ThCd3 (P63/mmc)
functional: DFT (r2SCAN)
states at the Fermi level: 0.46 per eV per atom

MnTi5Se10 (P-1)
functional: DFT (r2SCAN)
states at the Fermi level: 0.36 per eV per atom

LaPd3Ge2 (C2/m)
functional: DFT (r2SCAN)
states at the Fermi level: 0.44 per eV per atom